DFT results

We ran r²SCAN + SOC on RbKGeSe2S (C2/m) and found that its SOC-induced valence-band spin splitting is 0.00 meV, its valence-band linear Rashba/Dresselhaus spin-splitting coefficient is 0.00 eV Å, its conduction-band spin splitting is 0.00 meV and its CB spin-splitting coefficient α is 0.00 eV Å.
We ran DFT-r2SCAN on Zr2NbGe6 (C222) and found that its ε1 at 633 nm is 5.9 and its imaginary dielectric function ε2(633 nm) is 28.